DFT results

compound & space group & system & theory & remark & result & lab value \\
\hline
SnPd5Te2 & I4/mmm & - & OFR2 & - & density of states within about 0.2 eV of the Fermi level 0.368 states/eV per atom & - \\
Co4HfSc3 & Pmmm & neutral Sc-on-Hf antisite (Sc(Hf)), 32-atom supercell & PBEsol & - & density of states within about 0.4 eV of the Fermi level 0.562 states/eV per atom; spin polarisation near the Fermi level 16.57 %; net spin moment of the cell 4.151 μB; largest spin moment on one atom 0.443 μB & - \\
palladium(II) sulfide & P4_2/mmc & - & HSE06 & - & calculated least direct gap 1.06 eV & PdS (P42/m): band gap 1.6 eV (approximate, n-type) \\
Rb2H3PO8Se & Pc & - & r²SCAN & - & nearest neighbours (H–O) 1.02 Å; nearest neighbours (P–O) 1.48 Å; nearest neighbours (Se–O) 1.63 Å; nearest neighbours (Rb–O) 2.87 Å & - \\
Ga6NbHf & P4/mmm & - & r²SCAN & - & electrons per atom (filled shells, Ga 4p) 2.0; band centre from the Fermi level (filled shells, Ga 4p) -4.09 eV & - \\
CaAl9ZrO15(BO3) & P63/m & - & HSE06 & - & electronic permittivity 3.18; refractive index 1.78; birefringence 0.035; reflectance below the gap 0.079; electronic polarisability 28.0 Å³ per formula unit & refractive index 1.788 (painite, at 589 nm, along c), size of the birefringence 0.029 (painite, single crystal, at 589 nm) \\
In6Ni4Dy & P-6m2 & (10-10) facet & r²SCAN & on the Dy side of (10−10), O next to Dy, H to Dy and In & barrier to splitting adsorbed H2O in r2SCAN 0.56 eV; transition-state energy for splitting H2O in r2SCAN -0.408 eV & - \\
AlCa2Ge2 & C2/m & - & r²SCAN & - & interband ε2 (0.5 eV) 25; interband ε2 (0.75 eV) 25; interband ε2 (1 eV) 18; interband ε2 (1.25 eV) 16; interband ε2 (1.5 eV) 13; interband ε2 (2 eV) 18 & - \\
ZnCd5S4Se2 & Cm & neutral Cd vacancy defect (Vac(Cd)) (site 2 of 5), 24-atom supercell, elemental reference states & PBEsol & doubtful & formation energy 3.52 eV & - \\
orthorhombic In4Se3 (100) on tetragonal AlGaAs2 (001) [zincblende (100)], lattice match 2 & - & - & r2SCAN+rVV10 & - & work of separation 0.772 J/m²; shortest distance across 2.45 Å & - \\
BP (110) (zinc blende structure)–Cd (0001) interface & - & - & r2SCAN+rVV10 with HSE06 band edges & - & electron barrier 1.34 eV & - \\
Cd4SeS3 & Pmn2_1 & - & r2SCAN+rVV10 and r2SCAN & signs depend on the cell's orientation & piezoelectric strain coefficient (d15) 14.9 pC/N; piezoelectric strain coefficient (d24) 15.1 pC/N; piezoelectric strain coefficient (d31) 5.3 pC/N; piezoelectric strain coefficient (d32) 5.4 pC/N; piezoelectric strain coefficient (d33) -10.3 pC/N & - \\
Pt3La2GeSi4 & P-4m2 & - & r²SCAN & - & field gradient Vzz (La) -5.07 ×10²¹ V/m²; field gradient's asymmetry (La) 0.33; quadrupole coupling size (La) 25.2 MHz; highest NQR line (La) 5.35 MHz; field gradient Vzz (Ge) -15.5 ×10²¹ V/m²; field gradient's asymmetry (Ge) 0.00 & - \\
cubic ScAl3 (100) on cubic BP (100) & - & - & r2SCAN+rVV10 & - & shortest distance across 2.02 Å & - \\
Cu2ZnSnSe3S & Cm & - & r²SCAN & - & nearest neighbours (Cu–S) 2.27 Å; nearest neighbours (Zn–S) 2.36 Å; nearest neighbours (Cu–Se) 2.42 Å; nearest neighbours (Sn–S) 2.48 Å & - \\
Y6GeSe3S2 & C2/m & - & r²SCAN & - & band centre from the Fermi level (filled shells, Se 4p) -4.91 eV; electrons per atom (filled shells, S 3p) 4.6; band centre from the Fermi level (filled shells, S 3p) -5.52 eV & - \\
Rh2Cr2AlCuS8 & Imm2 & - & r²SCAN & - & net magnetic moment 0.00 μB/atom & - \\
D0a Cu3Al (001) on tetragonal AgLaOS (001), lattice match 2 & - & - & r2SCAN+rVV10 & - & shortest distance across 2.27 Å; interface dipole -0.0239 eV & - \\
Ag4IrMg5 & P4/mmm & - & r²SCAN & - & unscreened plasma energy of free electrons 6.81 eV; least unscreened plasma energy over polarisations 6.66 eV; lowest plasmon 7.91 eV; plasmonic quality −ε1/ε2 at 633 nm 0.83; sunlight absorbed by an opaque piece 23 %; daylight through a 10 nm film 25 % & - \\
Zn2HgS3 & Fdd2 & substitutional Al impurity at the Zn site (Al(Zn)), 8a site, fractional coordinates 0, 0, 1.0, growth limit where the defect forms most readily & r2SCAN with HSE06 band edges & - & formation energy with Fermi level at valence band top (charge +1) -1.27 eV; formation energy with Fermi level at valence band top (charge 0) 0.82 eV & - \\
Cs2AgZn(SCN)5 & Pmn21 & - & r²SCAN & - & shear modulus 5.7 GPa; Young's modulus 14.7 GPa; Poisson ratio 0.30; density 2.80 g/cm³; hydrostatic bulk modulus 11.7 GPa; universal anisotropy index 0.24 & - \\
Pd3Si & Pnma & Pd and Si on each other's sites, charge: 0 & r²SCAN & - & energy to exchange two nearby atoms 2.70 eV & - \\
V3NbPt4 & I4/mmm & at the lattice parameters of Co4NbV3 & r²SCAN & - & mean distance to the nearest neighbour 2.549 Å; mean distance from the Pt site to its 12 nearest neighbours 2.575 Å & - \\
yttrium carbodiimide & C2/m & interstitial Li (Li(i)), in equilibrium with the host's decomposition products & r2SCAN with HSE06 band edges & - & formation energy with Fermi level in mid gap 0.01 eV & - \\
Rh2Ta & C2/m & - & r²SCAN & - & mean interband ε2 from 800 to 2500 nm 41 & - \\
MgPSeS2 & C2/m & 600 K & r2SCAN+rVV10 & - & frequency below which heat is carried in 100 nm grains (50%) 55 cm-1; frequency below which heat is carried in 100 nm grains (90%) 106 cm-1 & - \\
gallium antimonate & Cmmm & - & r²SCAN & - & rms displacement along one axis at 298 K (Ga) 0.060 Å; rms displacement along one axis at 298 K (Sb) 0.050 Å; rms displacement along one axis at 298 K (O) 0.069 Å & - \\
RhSCl & P6_3mc & - & HSE06 & - & calculated least direct gap 2.84 eV & - \\
Pu2CuTlSe4 & Cmcm & - & r2SCAN+rVV10 & - & mean Bader charge (Tl) 0.62 e; mean Bader charge (Cu) 0.34 e; mean Bader charge (Pu) 1.70 e; mean Bader charge (Se) -1.09 e & - \\
HTT NiLa2O4 & - & (101) facet, outermost layer NiO, subsurface O, from the bulk band edges & r2SCAN+U & - & surface ionization energy 4.52 eV & - \\
strontium magnesium pyrophosphate & P2_1/c & - & r²SCAN & - & formation energy -2.90 eV/atom & - \\
Ga12PdY4 & Im-3m & - & r²SCAN & - & reflectance (450 nm) 65 %; reflectance (550 nm) 62 %; reflectance (633 nm) 63 %; reflectance (650 nm) 63 % & - \\